Computed values

* monoclinic HfO<sub>2</sub> (space group P2<sub>1</sub>/c, #14), fluorine–nitrogen defect pair (F<sub>i</sub>–N<sub>O</sub>): PBE0 (remark: N_O–F_i(+2) can rearrange into a lower defect; the host may rearrange around N_O–F_i(+2); N_O–F_i can rearrange into a lower defect; the host may rearrange around F_i(0); F_i can rearrange into a lower defect) association energy ((N<sub>O</sub>–F<sub>i</sub>) (q = +2) from N<sub>O</sub> (q = +2) + F<sub>i</sub> (q = 0), isolated defects minus complex) 2.08 eV